Calculated properties

When Sr4NiPtZn2N2 [I4/mmm] is calculated with PBEsol, the unit cell volume (20 atoms) is 423.2 Å³.